[r²SCAN+rVV10] TlTaOI4 (No. 5): thallium electric field gradient (Vzz) = -2.89 ×10²¹ V/m², EFG asymmetry parameter η at the Tl site = 0.69, tantalum electric field gradient (Vzz) = -62.2 ×10²¹ V/m², EFG asymmetry parameter η at the Ta site = 0.05, Ta quadrupolar coupling constant CQ (absolute value) = 4767 MHz, maximum tantalum nuclear quadrupole resonance (NQR) frequency = 1021 MHz
[HSE06] BiScO3 (Pnma), Bi vacancy, site 4c at 0.11 0.25 0.19 (remark: The perfect crystal gains by a distortion that a defect or a carrier set off in another calculation, so it is probably unstable at 0 K, and these numbers are for the undistorted form): (1+/0) CTL above the VBM = 0.61 eV, (1+/0) CTL below the CBM = 3.28 eV, (2-/3-) CTL above the VBM = 0.93 eV, (2-/3-) CTL below the CBM = 2.97 eV
[r²SCAN shifted to the HSE06 gap] ZnBeS2 (No. 156): no(589 nm) = 2.30, refractive index nc at 589 nm = 2.36
[r2SCAN] Ag2Au9Zn4 (No. 164): nearest-neighbour Au–Zn distance = 2.57 Å, Au–Au nearest-neighbor distance = 2.80 Å, nearest-neighbour Ag–Au distance = 2.88 Å
[HSEsol] Y2CrMnO6 (P21/c), neutral Cr-on-Y antisite, 40-atom cell (remark: not the ground state): theoretical maximum gap around the Fermi energy = 2.108 eV, theoretical gap between the highest occupied and lowest unoccupied levels = 2.108 eV, net spin magnetisation per cell = 31 μB, highest spin magnetic moment among all atomic sites = 3.481 μB
[r2SCAN] Y6PtCu2 (No. 71): per-atom electron population of the occupied Y(4d) states = 2.1, mean energy of the filled yttrium 4d states measured from the Fermi level = -1.54 eV, per-atom electron population of the occupied Pt(5d) states = 8.9, mean energy of the filled platinum 5d states measured from the Fermi level = -3.48 eV, per-atom electron population of the occupied Cu(3d) states = 9.7, mean energy of the filled copper 3d states measured from the Fermi level = -3.42 eV
[r2SCAN] ScNiZn4 (No. 51): atomic volume = 15.0 Å³/atom
[r2SCAN] BaMg10Ag2 (No. 69), (101)-oriented surface: surface energy σ = 0.75 J/m2
[MACE-MPA-0 (machine-learned potential)] LuSnO (P4/nmm) (remark: without LO-TO splitting): top zone-centre optical mode = 442 cm-1
[r2SCAN] K2TlF3 (C2/m): VB1–VB2 splitting = 0.40 eV
[PBEsol] V3C2 (R-3c), (0001) surface, 9.1 Å film: E_vac − EF = 5.15 eV
[HSE06] Y2RePt3Si4 (No. 115), biaxially strained by +4.5% in the (001) plane, cell otherwise fixed: theoretical band-gap energy = 0.00 eV